Simulation summary

La₅KC₂Cl₁₀ [P2₁/c, No. 14] by r²SCAN+rVV10 => energy of formation -2.36 eV/atom
InSrK₂ [P4/mmm, No. 123] by PET-OMat-S (machine-learned potential) => energy of formation 0.10 eV/atom
ZnCd₃Te₄ [P4̄3m, No. 215] by r²SCAN+rVV10 => energy of formation -0.51 eV/atom
SnGaPt₂ [P6₃/mmc, No. 194] by r²SCAN => energy of formation -0.52 eV/atom
RhPrBr [P3̄m1, No. 164] by r²SCAN => energy of formation -1.38 eV/atom
Cu₄PtSr [P6̄m2, No. 187] by r²SCAN => energy of formation -0.26 eV/atom
Sc₅Te [Cm, No. 8] by r²SCAN => energy of formation -0.34 eV/atom
α-CuNa₂P₂O₇ by r²SCAN+U => energy of formation -2.26 eV/atom
Ti4BBi2 [I4/mcm] by r²SCAN => energy of formation -0.42 eV/atom
Y4Al3GaO12 [P-1] by mBEEF (remark: doubtful: it includes the strain energy of another functional's geometry) => energy of formation -3.49 eV/atom
CuLaBaS₃ [Pnma, No. 62] by r²SCAN => energy of formation -2.00 eV/atom
Zr3RuC [P4/mmm] by GGA-PBEsol => energy of formation -0.59 eV/atom